Calculated properties

When tetragonal Sn4S5 (#87) is calculated with DFT-r2SCAN, the net moment per formula unit is 0.00 μB.

When monoclinic MoV3O8 (#12) is calculated with DFT (LDA) (remark: another spin order may be lower), the magnetic moment is 3.87 μB/formula unit.

We ran r2SCAN+U on CsFeScF6 (C2) and found that its net moment is 4.00 μB/formula unit.

When Cd2MnReO6 (Fm-3m) is calculated with DFT-r2SCAN (remark: doubtful; another spin order may be lower), the M_tot per f.u. is 2.57 μ_B.

We ran DFT-r2SCAN on tetragonal Ba2BeN2 (#139) and found that its magnetic moment is 0.00 μB per formula unit.

We ran DFT-r2SCAN on monoclinic La2ZrTiO4N2 (#4) and found that its magnetic moment is 0.00 μB/formula unit.

When tetragonal MnCo2Mg3 (#123) is calculated with DFT-r2SCAN (remark: another spin order may be lower), the magnetic moment per formula unit is 7.32 μB.

We ran DFT-r2SCAN on hexagonal Ta2Co3Be (#194) and found that its total spin moment is 0.00 μB/formula unit.